First-principles data

At the r²SCAN level, ZrTi3Nb2N6 in P4/mmm shows a unit cell volume of 125.1 Å³ and a number of atoms in the cell of 12.
At the SevenNet-0 (machine-learned potential) level, tetragonal MnWTa2 in P4/mmm, tetragonal shows a unit cell volume of 62.86 Å³, a number of atoms in the cell of 4 and a volume per atom of 15.71 Å³.